First-principles data

We ran r²SCAN+rVV10 on hafnium tetrafluoride (P2₁/c) and found that its formation energy per atom is -4.12 eV/atom. Experimentally, HfF4 (monoclinic, C2/c) has a formation enthalpy of -461.4 kcal/mol, or -4.002 eV/atom (298 K).
We ran r²SCAN+rVV10 on ordered InAs₀.₂₅P₀.₇₅ (Amm2) (T/K = 300) and found that its third-order anharmonic force in classically sampled thermal configurations as a percent of the harmonic force is 18, its % of heat-carrying phonon scattering from 4ph processes is 30 and its 100 × κC/(κP + κC) is 0.00.
When rhombohedral Sb2Te3 (R-3m) is calculated with PBE0, the elastic stiffness c33 is 9.8 GPa, the elastic stiffness c44 is 4.1 GPa and the elastic stiffness c66 is 24.9 GPa.
We ran r²SCAN+rVV10 on Fm-3m Au(111) on Pnna SnWO4(010) (remark: this method failed a lab check: work of separation) and found that its ideal work of separation (W_sep) is 0.72 J m-2.